Calculated properties

formula	symmetry	theory	result
orthorhombic Li3 N1 O3	Amm2	DFT (r2SCAN)	unit cell volume (Z = 2) 128.5 Å³
fcc strontium	-	HSE06+D3	unit cell volume 212.2 Å³; number of atoms in the cell 4
zinc-blende aluminum monophosphide	-	PET-OMAD-S (machine-learned potential)	unit cell volume 163.7 Å³; number of atoms in the cell 8
triclinic La36 Mo5 O72 W1	P-1	DFT (r2SCAN)	unit cell volume (Z = 1) 1825 Å³
orthorhombic ordered In$_{0.6}$Ga$_{0.4}$P$_{0.6}$As$_{0.4}$	Imm2	DFT (r2SCAN)	unit cell volume (20 atoms) 489.9 Å³
In2Ga2N3As	Pmm2	HSE03	unit cell volume 127.0 Å³; number of atoms in the cell 8
orthorhombic Al4 Cu1 Ni1 Pt2	Cmmm	DFT (PBEsol)	unit cell volume 213.2 Å³; number of formula units Z 2
Mo3WSi8	Immm	DFT (PBE)	unit cell volume (24 atoms) 327.4 Å³; volume per atom 13.64 Å³